- MgSnN2 in Pbam, wavelength: 470, thickness: 500, diameter: 20, bias: 1.2, gap: HSE06, bands: semilocal: a photodiode's simulation (drift-diffusion, with HSE06's gap and AMSET on r2SCAN's bands) photodetector bandwidth 45.55 GHz, quantum efficiency η at λ = 470 nm 96 %, η × f_3dB 43.53 GHz, J_sat 9702.5 A/cm²
- (010)-oriented CdZnS2 surface in Pmc21, outermost layer S, subsurface Zn: r2SCAN meta-GGA shift of the outer S atoms toward the vacuum, relative to the slab midplane 0.14 Å
- Ba2Sc2O5 in P4/mmm: r2SCAN meta-GGA distance to the convex hull 48 meV atom⁻¹, atomization energy per atom 6.32 eV per atom, calculated density 5.23 g cm⁻³
- Ru2GaSn in Fm-3m: r2SCAN meta-GGA modulus of rigidity (G) 86.6 GPa, Young's modulus 228 GPa, Poisson ratio (ν) 0.32, calculated density 10.8 g cm⁻³, incompressibility K 209 GPa, universal elastic anisotropy index 0.16
- CdZnO2 in Pmn21: r2SCAN meta-GGA average Cd vibrational frequency ωav 120 1/cm, average Zn vibrational frequency ωav 179 1/cm, average O vibrational frequency ωav 419 1/cm
- CsNpBr6 in R-3m: r2SCAN+rVV10 me* (∥ ab) 4.0 m₀, electron mass parallel to the c-axis 2.9 m₀
- melt-quenched amorphous La–Hf–O (18.2 at.% La, 18.2 at.% Hf and 63.6 at.% O), sulfur replacing oxygen (S_{O}): HSE06 hybrid DFT (remark: this method missed its lab check; a learned potential made the glass) trap level σ over sites (vertical transition +1 → 0, energies from Ev) 0.40 eV, trap level σ over sites (vertical transition 0 → +1, energies from Ev) 0.33 eV, trap level σ over sites (vertical transition -1 → 0, energies from Ev) 0.33 eV
- Ba2Sr2AsSbI2 in P2/m, constrained to the Ba2Sr2AsSbBr2 lattice: r2SCAN+D3(BJ)-ATM calculated VBM–CBM gap 1.0 eV